According to PBEsol+DMFT, tetragonal Fe8S4TeSe3 [I4mm, No. 107] (+1.2% uniaxial strain along [100]) has a largest lasting moment of a d shell in the paramagnet of 0.374 μB and a largest instantaneous moment of a d shell of 1.852 μB.
According to r2SCAN meta-GGA, the (100) surface of AlSbO4 [I41md] has a surface energy of 1.39 J/m².